K2CoCl4F2 (C2/m) by r2SCAN+U → calculated energy gap 0.83 eV
ThRhGa (P-62m) by r2SCAN → rms Fermi velocity √⟨v_F²⟩ 0.39 ×10⁶ m/s, electron–phonon coupling-weighted log-average phonon energy ħω_log 12 meV, Allen–Dynes root-mean-square phonon frequency ω_2 13 meV, λ⟨ω²⟩ 80 meV², phonon energy ħω where cumulative λ(ω) reaches λ/2 12 meV, maximum phonon energy 26 meV
AcPtGeO6 (P312) by r2SCAN → principal EFG component V_zz at the Ac site -34.0 ×10²¹ V/m², Ac quadrupolar asymmetry parameter η_Q 0.19, principal EFG component V_zz at the Ge site 3.71 ×10²¹ V/m², Ge quadrupolar asymmetry parameter η_Q 0.24, absolute value of the nuclear quadrupole coupling constant of germanium 17.6 MHz, highest zero-field quadrupole resonance frequency of the Ge nuclei 2.91 MHz
Cd3SeS2 (Fdd2), In on Cd's site, site 16b at 0.01 0.08 0.5 by r2SCAN+rVV10 with HSE06 band edges → (+1/0) defect level above the top of the valence band 1.87 eV, (+1/0) defect level below the bottom of the conduction band 0.02 eV